Calculated properties

[DFT (r2SCAN)] La3Mg7Ge4 (space group C2/m, #12): 400–700 nm absorption cross section per volume of a sphere in water in the small-particle limit = 13 μm²/μm³, 700–1350 nm absorption cross section per volume of a sphere in water in the small-particle limit = 4.6 μm²/μm³
[r²SCAN+rVV10] Ba2CuP2 (space group C2/m, #12): 400–700 nm absorption cross section per volume of a sphere in water in the small-particle limit = 11 μm²/μm³, 700–1350 nm absorption cross section per volume of a sphere in water in the small-particle limit = 2.3 μm²/μm³
[DFT (r2SCAN)] TbRh3C (space group Pm-3m, #221): 400–700 nm absorption cross section per volume of a sphere in water in the small-particle limit = 10 μm²/μm³, 700–1350 nm absorption cross section per volume of a sphere in water in the small-particle limit = 3.6 μm²/μm³
[DFT (r2SCAN)] LaSc2Pd3 (space group P4/mmm, #123): 400–700 nm absorption cross section per volume of a sphere in water in the small-particle limit = 26 μm²/μm³, 700–1350 nm absorption cross section per volume of a sphere in water in the small-particle limit = 6.1 μm²/μm³
[DFT (r2SCAN)] BaPtCuAl (space group R3m, #160): 400–700 nm absorption cross section per volume of a sphere in water in the small-particle limit = 31 μm²/μm³, 700–1350 nm absorption cross section per volume of a sphere in water in the small-particle limit = 6.1 μm²/μm³
[DFT (r2SCAN)] Bi5O2S5 (space group C2/m, #12): 400–700 nm absorption cross section per volume of a sphere in water in the small-particle limit = 5.9 μm²/μm³, 700–1350 nm absorption cross section per volume of a sphere in water in the small-particle limit = 3.3 μm²/μm³
[DFT (r2SCAN)] PdPt (space group I4_1/amd, #141): 400–700 nm absorption cross section per volume of a sphere in water in the small-particle limit = 12 μm²/μm³, 700–1350 nm absorption cross section per volume of a sphere in water in the small-particle limit = 2.4 μm²/μm³
[DFT (r2SCAN)] La2ScIr4As3 (space group P-4m2, #115): 400–700 nm absorption cross section per volume of a sphere in water in the small-particle limit = 9.4 μm²/μm³, 700–1350 nm absorption cross section per volume of a sphere in water in the small-particle limit = 4.6 μm²/μm³
[DFT (r2SCAN)] V5Mn4Pd (space group P4/mmm, #123): 400–700 nm absorption cross section per volume of a sphere in water in the small-particle limit = 12 μm²/μm³, 700–1350 nm absorption cross section per volume of a sphere in water in the small-particle limit = 6.0 μm²/μm³
[DFT (r2SCAN)] Zr8Bi (space group I4/mmm, #139): 400–700 nm absorption cross section per volume of a sphere in water in the small-particle limit = 14 μm²/μm³, 700–1350 nm absorption cross section per volume of a sphere in water in the small-particle limit = 4.4 μm²/μm³